First-principles data

| Crystal | Symmetry | Theory | Result |
|---|---|---|---|
| Sc8TiN6 | R-3 | r2SCAN+rVV10 | elongation of the equilibrium morphology 1; Wulff shape flatness 1.116 |
| orthorhombic TiNb4Mo3 | Pmmm, #47 | r²SCAN | elongation of the equilibrium morphology 1.01; Wulff shape flatness 1; mean specific surface energy of the Wulff polyhedron 2.60 J/m2; formation energy of a 5 nm nanoparticle 0.256 eV atom⁻¹; Wulff shape sphericity Ψ 0.96 |
| C1b MnPtSb | - | r²SCAN | elongation of the equilibrium morphology 1; Wulff shape flatness 1; mean specific surface energy of the Wulff polyhedron 1.143 J/m2; formation energy of a 5 nm nanoparticle -0.430 eV atom⁻¹; Wulff shape sphericity Ψ 0.97 |
| hexagonal Ca4Cu3Zn2P5 | P63/mmc, #194 | r2SCAN+rVV10 | elongation of the equilibrium morphology 1; Wulff shape flatness 1.74; mean specific surface energy of the Wulff polyhedron 1.116 J/m2; formation energy of a 5 nm nanoparticle -0.769 eV atom⁻¹ |
| tetragonal U3Si2C2 | I4/mmm, #139 | r²SCAN | elongation of the equilibrium morphology 1.09; Wulff shape flatness 1; mean specific surface energy of the Wulff polyhedron 1.52 J/m2; formation energy of a 5 nm nanoparticle -0.197 eV atom⁻¹; Wulff shape sphericity Ψ 0.95 |
| hexagonal Li4MgSi | P6/mmm, #191 | r²SCAN | elongation of the equilibrium morphology 1; Wulff shape flatness 1.074; relative area of the most exposed facet family in the Wulff construction 39 %; mean specific surface energy of the Wulff polyhedron 0.71 J/m2; formation energy of a 5 nm nanoparticle -0.107 eV atom⁻¹; Wulff shape sphericity Ψ 0.95 |
| cubic Zr6Co23 | Fm-3m, #225 | r2SCAN+rVV10 | elongation of the equilibrium morphology 1; Wulff shape flatness 1; mean specific surface energy of the Wulff polyhedron 2.763 J/m2; formation energy of a 5 nm nanoparticle 0.079 eV atom⁻¹; Wulff shape sphericity Ψ 0.97 |